r²SCAN+rVV10 predicts that C$_{18}$H$_{24}$CuN$_{6}$O$_{6}$ [#2] has a C 2p PDOS per atom integrated over occupied states of 2.6, an occupied C 2p band center relative to the valence band maximum of -5.68 eV, an O 2p PDOS per atom integrated over occupied states of 4.8 and an occupied O 2p band center relative to the valence band maximum of -4.16 eV.
DFT (PBEsol) gives Mg$_{3}$Zn$_{3}$Se$_{5}$Te [#156] a bulk modulus of 52 GPa.
r2SCAN meta-GGA predicts that Eu$_{7}$Cl$_{2}$F$_{12}$ [#174] has a magnetisation μ$_{0M}$ of 1.70 T.
r2SCAN meta-GGA predicts that PbTiO$_{3}$ [#15] has an electron DOS effective mass of 3.1 m_0, a 300 K effective density of conduction-band states N$_{C}$ of 1.4e+20 per cm³, an energy separation between the two lowest conduction bands of 0.04 eV, a hole eff. mass of 1.5 m_0, a valence-band density-of-states effective mass of 2.8 m_0 and a valence-band effective DOS at 300 K of 1.2e+20 per cm³.
r2SCAN meta-GGA gives MgPdZn [#74] a DOS(E$_{F}$) of 0.32 per eV per atom.
r2SCAN meta-GGA predicts that Ba$_{2}$Pd$_{4}$In$_{5}$ [#69] has an energy width ΔE of the hyperbolic window of 0.00 eV and a mean imaginary part of the interband dielectric function from 800 to 2500 nm of 38.
r2SCAN meta-GGA predicts that Co$_{2}$PdZn$_{8}$ [#71] has an average volume per atom of 13.6 Å³ per atom.
r2SCAN meta-GGA predicts that WN [#62] has a DOS(E$_{F}$) of 0.35 per eV per atom.
B1WC gives LiYbO$_{2}$ [#141] (remark: 4f levels left out) a calculated electronic band gap of 6.01 eV.
HSE06 + SOC gives PdGa [#198] an undoped electrical conductivity over relaxation time at 300 K of 500 ×10¹⁸ per Ω m s, an undoped electrical conductivity over relaxation time at 600 K of 500 ×10¹⁸ per Ω m s and an undoped electrical conductivity over relaxation time at 900 K of 500 ×10¹⁸ per Ω m s.
HSE06 hybrid DFT predicts that Rb$_{2}$Ac$_{2}$NpS$_{6}$ [#12] has a calculated electronic band gap of 2.82 eV.
r2SCAN meta-GGA gives CuAu-I-type MnPd (remark: not the ground state; doubtful) a mean Fermi velocity ⟨v$_{F}$⟩ of 6.692 10⁵ m/s.
r2SCAN meta-GGA gives Ba$_{3}$Ge$_{4}$Si$_{2}$ [#12] a second-order elastic constant C$_{44}$ of 25.4 GPa, a second-order elastic constant C$_{55}$ of 29.0 GPa, a second-order elastic constant C$_{66}$ of 34.5 GPa, a second-order elastic constant C$_{15}$ of 1.2 GPa, a second-order elastic constant C$_{25}$ of -4.2 GPa and a second-order elastic constant C$_{35}$ of -6.3 GPa.
HSE06 hybrid DFT gives the Ca self-interstitial in Ca$_{5}$SeS$_{4}$ [#12] (remark: further charges may be stable) a double donor level (1+/2+) above E$_{v}$ of 3.04 eV, a double donor level (1+/2+) below E$_{c}$ of 0.19 eV, a donor level (0/1+) above E$_{v}$ of 3.18 eV and a donor ionization energy (0/1+) of 0.05 eV.
r²SCAN+rVV10 gives C20H24N2O6 [P-1] a C 2p PDOS per atom integrated over occupied states of 2.7, an occupied C 2p band center relative to the valence band maximum of -5.96 eV, a H 1s PDOS per atom integrated over occupied states of 0.7, an occupied H 1s band center relative to the valence band maximum of -6.12 eV, an O 2p PDOS per atom integrated over occupied states of 4.1 and an occupied O 2p band center relative to the valence band maximum of -5.24 eV.
r2SCAN meta-GGA predicts that YCuAuGa$_{2}$ [#129] has an Y 4d contribution to N(E$_{F}$) in states per eV per Y atom of 0.85, a Cu 3d contribution to N(E$_{F}$) in states per eV per Cu atom of 0.11, an Au 5d contribution to N(E$_{F}$) in states per eV per Au atom of 0.13, a Ga 4s contribution to N(E$_{F}$) in states per eV per Ga atom of 0.044 and a Ga 4p contribution to N(E$_{F}$) in states per eV per Ga atom of 0.39.
r2SCAN meta-GGA gives Pt$_{9}$In$_{2}$Sb [#123] a Sb quadrupolar coupling magnitude of 7.55 MHz and a Sb NQR frequency ν$_{NQR}$ (highest line) of 2.26 MHz.
vdW-DF-cx gives CdHgZn$_{2}$S$_{4}$ [#82] a S-wave velocity of the polycrystalline material of 2.012 km/s and a Debye temperature from elastic wave velocities of 237.8 K.
r2SCAN meta-GGA predicts that Cu$_{6}$WSiS$_{8}$ [#186] (calculated at 600 K) has an a-axis κ$_{ph}$ within one 100 nm crystallite of 1.5 W/m·K, a lattice thermal conductivity κ$_{L}$ of an individual 100 nm crystallite along the b axis of 1.5 W/m·K and a lattice contribution to the thermal conductivity along c within one grain of size 100 nm of 1.4 W/m·K.
evGW0 from r²SCAN gives Ag$_{2}$CdGeTe$_{2}$S$_{2}$ [#5] a smallest direct gap from eigenvalue self-consistent GW0 of 1.22 eV.
revTPSS gives MgLa2N2 [I4/mmm] a N(E) within ~0.4 eV of E$_{F}$ of 0.366 states/eV per atom.
HSE06 hybrid DFT gives anti-CdI2-type Ti$_{2}$O [#164] (uniaxial strain ∥ [0001]: +1%) a calculated electronic band gap of 0.00 eV.
r2SCAN meta-GGA gives Zr2MnFe3 [P63/mmc] a volume scaling exponent of the magnetic moment of 1.18 and a bulk modulus of elasticity of 127 GPa.
r2SCAN meta-GGA gives Mn$_{6}$Si$_{3}$Ge [#160] (6 GPa) a N(E) within ~0.2 eV of E$_{F}$ of 0.582 states/eV per atom, a spin polarization near the Fermi level of 14.73 % and a maximum spin magnetic moment on a single atom of 1.799 Bohr magnetons.
r2SCAN meta-GGA predicts that Ag8Ga6Sn [R-3] has a minimum Ag–Ga interatomic distance of 2.67 angstrom, a distance between nearest silver atoms of 2.84 angstrom and a minimum Ag–Sn interatomic distance of 3.00 angstrom.
r2SCAN meta-GGA predicts that SrMg2InSi [I4mm] has a resistivity–mean free path product along the worst axis of 60.1 ×10⁻¹⁶ Ω m².
PET-MAD-S 1.6 (machine-learned potential) gives HfSnSi$_{2}$CGe$_{3}$ [#8] a heat of formation of 0.22 eV/atom.
PBEsol+DMFT at 600 K with U = 6 eV and a fixed double counting gives Ni$_{7}$Cu [#225] (u: 6.0, double counting: fixed, bands: pbesol, kelvin: 600) a proportion of states on the magnetic ions at the poorer edge of the DMFT band gap, defined as 0 if the gap is absent or set by a broad band of 0.00 %.
PET-MAD-S 1.6 (machine-learned potential) gives ZnLa$_{2}$ [#63] (keeping the MgLa$_{2}$ lattice) (remark: doubtful: it relaxed to a cell whose proportions differ from the given one's by over 8%) a lowest zone-centre optic mode frequency (negative when imaginary) of -34.80 cm^-1.
r2SCAN meta-GGA predicts that CdPaTaO$_{6}$ [#163] has a hole eff. mass (ab plane) of 2.1 m_0 and a c-axis hole effective mass of 2.5 m_0.
r²SCAN + SOC gives holes in Zr3Pd4As4 [Pm] (remark: The undoped crystal's own electrons and holes change the coefficient by 10 μV/K or more up to 10²⁰ per cm³ at 300 K, up to 10²¹ at 600 K and up to 10²¹ at 900 K, and the second set's often at heavier doping and lower temperature too. Those values, of which some even have their sign reversed, hang on the overlap, and on giving electrons and holes the same relaxation time. r2SCAN can close a real gap. HSE06 gives these bands no gap) a (S²σ/τ)_max at T = 300 K of 2.2 ×10¹⁰ W/(m K² s), a (S²σ/τ)_max at T = 600 K of 3.7 ×10¹⁰ W/(m K² s) and a (S²σ/τ)_max at T = 900 K of 4.2 ×10¹⁰ W/(m K² s).
r²SCAN+rVV10 predicts that BN/PtSeTe bilayer has a binding energy E$_{b}$ of 15.1 meV/Å², an interlayer distance of 3.63 angstrom and an interface dipole barrier of -0.248 eV.